Computed values

MoPd₂Si₃ in #26 by PET-OMAD-S (machine-learned potential) -> ΔEf -0.6 eV per atom